DFT results

Crystal  Space group  Method  Mean energy of a set of vacancies [eV]
ZrPd2  I4/mmm  r2SCAN meta-GGA  1.63
Ir3Zn5  No. 65  r2SCAN meta-GGA  0.94
ScNb2Tc2  No. 166  r2SCAN meta-GGA  3.07
Lu2Ir3Si  No. 166  r2SCAN meta-GGA  1.72